Simulation summary

[r2SCAN+rVV10] Sr2C2At (space group C2/c): electric field gradient Vzz at Sr = -5.07 ×10²¹ V/m², EFG asymmetry (Sr) = 0.29, magnitude of CQ(Sr) = 37.4 MHz, highest ν_NQR(Sr) = 6.19 MHz, electric field gradient Vzz at C = -6.09 ×10²¹ V/m², EFG asymmetry (C) = 0.11
[r2SCAN with HSE06 band edges] Ga₅Sc₃O₁₂ (space group Ia-3d, cubic), substitutional Si on the Ga site, on the 24d position, fractional coordinates 0.38, 0, 0.25 (remark: further charges may be stable): number of unpaired electrons per defect of charge +1 = 0.00, number of unpaired electrons per defect of charge 0 = 1
[HSE06 hybrid DFT] PbCaBa₂F₈ (space group I4/mmm, tetragonal): calculated Eg = 6.17 eV
[r2SCAN+rVV10] Ba2BiGeS5 (space group Cmc21): orbital-resolved DOS at EF for Ba 5d (eV⁻¹ per Ba atom) = 0.007, orbital-resolved DOS at EF for Bi 6s (eV⁻¹ per Bi atom) = 0.001, orbital-resolved DOS at EF for Bi 6p (eV⁻¹ per Bi atom) = 0.007, orbital-resolved DOS at EF for Ge 4s (eV⁻¹ per Ge atom) = 0.093, orbital-resolved DOS at EF for Ge 4p (eV⁻¹ per Ge atom) = 0.065, orbital-resolved DOS at EF for S 3p (eV⁻¹ per S atom) = 0.028